DFT results

## Ca4S3O (Pm-3m)
LDA results
remark: doubtful: it includes the strain energy of another functional's geometry
mixing enthalpy with respect to Fm-3m CaS and Fm-3m CaO: 191.6 meV per atom